formula & symmetry & functional & formation energy [eV per atom] \\
\hline
Ru$_{3}$Ni$_{2}$Al$_{5}$ & P4/mmm & r²SCAN & -0.72 \\